Simulation summary

Calculations on potassium hexafluorochromate(IV) (space group P63mc) with r²SCAN+rVV10 yield a mass that the first step gives off as F2 of 7.8 %.